Calculated properties

Crystal & Symmetry & Case & Method & Remark & Static dielectric constant κ \\
\hline
CsNiCl$_3$ & P6$_3$/mmc, #194 & - & r2SCAN+U+rVV10 and HSE06 & - & 6 \\
Li2AlIrO4 & P2/m & +2% biaxial strain in the (100) plane & DFT-r2SCAN & - & 22 \\
ordered RbMg$_{0.5}$Cd$_{0.5}$F$_3$ & Fm-3m, #225 & - & DFT-PBEsol & - & 8 \\
weberite-type La$_3$NbO$_7$ & Pnma, #62 & +1.2% biaxial strain in the (100) plane & DFT-PBEsol & - & 32 \\
chalcopyrite-type CuPN$_2$ & - & - & r2SCAN+D3(BJ) & - & 10 \\
Al3P2As & Pmm2 & - & DFT-PBEsol & - & 11 \\
SnBSe$_3$ & P1, #1 & - & r2SCAN and r2SCAN+rVV10 & - & 18 \\
Cs$_2$SnCl$_4$Br$_2$ & I4/mmm, #139 & - & DFT-PBEsol & - & 7 \\
Cu$_2$BeGeTe$_4$ & I-4, #82 & - & r2SCAN and r2SCAN+rVV10 & - & 15 \\
Zr$_2$CN$_4$ & P-3m1, #164 & - & DFT-PBEsol & - & 19 \\
Sr4SbPBr2 & I-4m2 & at 4 GPa & DFT-PBEsol & doubtful & 14 \\
ordered BaZr$_{0.5}$Ti$_{0.5}$O$_3$ & Fm-3m, #225 & - & DFT-r2SCAN & doubtful: two programs disagree under PBEsol & 126 \\